Ge1 Ni1 S3 (C2/m), free carriers (electrons)
functional: r²SCAN + spin-orbit coupling
remark: The undoped crystal's own electrons and holes change the coefficient by 10 μV/K or more up to 10¹⁸ per cm³ at 900 K, and the second set's often at heavier doping and lower temperature too. Those values hang on the gap, and on giving electrons and holes the same relaxation time. r2SCAN usually makes a gap too narrow
900 K Seebeck coefficient when doped to 1e+20 carriers per cubic centimeter: -339 uV/K
900 K Seebeck coefficient when doped to 1e+21 carriers per cubic centimeter: -168 uV/K